Computed values

r²SCAN gives ZrCrAl (#74) a main component Vzz of the EFG tensor at Zr of -3.16 ×10²¹ V/m², a Zr-site field-gradient asymmetry parameter of 0.37, an unsigned quadrupole coupling constant (QCC) of Zr of 13.5 MHz, a highest Zr NQR frequency of 3.94 MHz, a main component Vzz of the EFG tensor at Cr of -2.45 ×10²¹ V/m² and a Cr-site field-gradient asymmetry parameter of 0.25. r²SCAN+U gives rock salt NiO a formation enthalpy of -1.2 eV/atom. Experiment gives it a formation enthalpy of -58.4 kcal/mol (NaCl type, 298 K). GGA-PBEsol gives BaPdAs (#187) a lowest zone-centre optic mode frequency (negative when imaginary) of 83.95 cm⁻¹. r²SCAN gives KLiZn₃O₄ (#8) (remark: without LO-TO splitting) a maximum zone-center phonon frequency (no LO-TO splitting) of 649 cm⁻¹. LDA gives NiSi₂P₃ (#44) (under uniaxial strain of +1% in the [100] direction) a calculated bandgap of 0.0 eV. r²SCAN+rVV10 gives a (0001) slab of 1T-ZrS₂ (top layer S, then Zr) a γ_surf of 0.1 J m-2. HSE gives the point defect Vac_Ta in T-YTaO₄ a (0/1-) CTL above the VBM of 2.25 eV, a (0/1-) CTL below the CBM of 3.80 eV, a (1-/2-) CTL above the VBM of 2.35 eV and a (1-/2-) CTL below the CBM of 3.70 eV. r²SCAN gives K₃Sr₃OsO₈ (#166) an atomic volume of 18 Å^3/atom. optB88-vdW gives Hf₂Ru₂SiGe (#187) (m/n superlattice, m = 1, n = 1) a DOS near EF (about ±0.4 eV) of 0.689 states/eV per atom. r²SCAN predicts that half-Heusler MgPdSb (F-43m) has an αV/3 at 100 K of 9.2 ppm/K, an αV/3 at 200 K of 12.5 ppm/K, an αV/3 at 300 K of 13.4 ppm/K, an αV/3 at 400 K of 13.7 ppm/K, an αV/3 at 500 K of 13.9 ppm/K and an αV/3 at 700 K of 14.1 ppm/K. r²SCAN with spin–orbit coupling predicts that CsTlBr₂ (#166) has a valence-band spin splitting Δv of 0.00 meV, a valence-band spin-splitting coefficient α of 0.00 eV Å, a conduction-band spin splitting of 0.00 meV and a conduction-band spin-splitting coefficient α of 0.00 eV Å. r²SCAN gives the neutral point defect Vac_O in TiNb₂O₇ (#8) (Wyckoff 2a, (x, y, z) = (0.5, 0, -0.0), O-rich chemical potentials) (remark: Another defect let the crystal relax to a form that is 3 meV per atom lower, so the crystal is unstable at 0 K, and these numbers are for the undistorted form) a defect formation energy of 1.9 eV. PET-MAD-S 1.6 (machine-learned potential) predicts that Hf₅Au (#65) (remark: doubtful: it relaxed to a cell whose proportions differ from the given one's by over 8%) has a formation enthalpy of -0.2 eV/atom. r²SCAN+rVV10 gives K₂As (#166) an average Bader volume of K of 24.0 Å^3 and an average Bader volume of As of 50.4 Å^3. PBEsol+DMFT at 600 K, paramagnetic predicts that Fe₅O₈ (#14) (double counting: following, bands: pbesol, kelvin: 600) has an Eg (DMFT, paramagnetic) of 0.6 eV, a largest persistent on-site moment along one axis in the paramagnetic DMFT solution of 4.69 μB and a maximum DMFT instantaneous local moment √⟨m_z²⟩ of 4.72 μB. GW (G0W0 from r²SCAN) predicts that Sb₂AsS₂ (#12) has a calculated bandgap of 0.7 eV.